DFT results

r2SCAN gives Pt2InAl (space group Pmmm) a volume of 16.1 Å³ per atom.
r2SCAN+U gives GdBi3Cr4O12 (space group Pm) a mean Bader charge (Gd) of 2.17 e, a mean Bader charge (Bi) of 1.97 e, a mean Bader charge (Cr) of 1.86 e and a mean Bader charge (O) of -1.29 e.
r2SCAN predicts that KAl(SeO4)2 (space group P-3) has a distance to the next valence band of 0.00 eV.
r2SCAN predicts that LaPt3Ga2 (space group P6/mmm) has a permittivity at 633 nm (ε1) of -1.5 and a permittivity at 633 nm (ε2) of 13.
LDA predicts that RbV2S2O (space group P4/mmm) has a net moment of 0.00 μB per atom.
DD-RSH-CAM gives a missing oxygen atom (v_O) in laurionite-type Ba(OH)I (remark: further charges may be stable) a transition level above valence band (+2/0) of 2.28 eV and a transition level below conduction band (+2/0) of 4.33 eV.
PBEsol predicts that NiAs-type MgTe (space group P63/mmc) (ε_biax = +1% in the (0001) plane) has a lowest optical phonon at the zone centre (negative if imaginary) of 92.70 cm⁻¹, a mean electronic relative permittivity of 9.091, a long-wavelength refractive index (mean over directions) of 3.015 and a birefringence (extraordinary less ordinary index) of 0.022.
r2SCAN gives Sc2Pt3In (space group P-3m1) a calculated band gap of 0.00 eV.
r2SCAN with HSE06 band edges gives nitrogen incorporated on the oxygen sublattice (N_O) in monoclinic Ba2BiSbO6 (on the 8j site with fractional coordinates 0.03, 0.27, 0.3) a transition level above valence band (0/-1) of 0.69 eV and a transition level below conduction band (0/-1) of 2.12 eV.
r2SCAN predicts that Rh2NbSi (space group P4/mmm) has a states at the Fermi level of 0.40 per eV per atom.
r2SCAN predicts that TaIrGe (space group F-43m) has an electronic permittivity of 16.5, an ionic permittivity of 7.52, a refractive index of 4.06, a birefringence of 0.000, a reflectance below the gap of 0.366 and an electronic polarisability of 10.7 Å³ per formula unit.
r2SCAN predicts that HfCu2Au (space group Pmmn) has a permittivity at 633 nm (ε1) of 5.2 and a permittivity at 633 nm (ε2) of 16.
BEEF-vdW gives Cd4As2Br3 (space group Pa-3) an energy of formation of -0.54 eV per atom.
r2SCAN predicts that wurtz-stannite Li2CdGeO4 (remark: without LO-TO splitting) has a top optical phonon of 773 cm⁻¹.
r2SCAN gives langasite-type Ba3Ga3TaSi2O14 a quadrupole coupling size (Ga) of 28.4 MHz, a highest NQR line (Ga) of 14.2 MHz, a field gradient Vzz (Ta) of -11.8 ×10²¹ V/m², a field gradient's asymmetry (Ta) of 0.00, a quadrupole coupling size (Ta) of 907 MHz and a highest NQR line (Ta) of 194 MHz.
r2SCAN gives Ba3Ga4 (space group Immm) an electrons per atom (filled shells, Ba 5p) of 6.0, a band centre from the Fermi level (filled shells, Ba 5p) of -13.95 eV, an electrons per atom (filled shells, Ga 4s) of 1.3, a band centre from the Fermi level (filled shells, Ga 4s) of -5.91 eV, an electrons per atom (filled shells, Ga 4p) of 2.7 and a band centre from the Fermi level (filled shells, Ga 4p) of -1.70 eV.